[DFT-r2SCAN] In₂GaSn [P4/mmm]: ε_2^inter(0.5 eV) = 95, ε_2^inter(0.75 eV) = 59, ε_2^inter(1 eV) = 45, ε_2^inter(1.25 eV) = 42, ε_2^inter(1.5 eV) = 46, ε_2^inter(2 eV) = 21
[SevenNet-l3i5 (machine-learned potential)] Ce₂CuRuSi₂ [P4̄m2], +1.5% biaxial strain in the (001) plane: strain energy = 3.753 meV atom⁻¹, average in-plane stress (tensile positive) = 2.054 GPa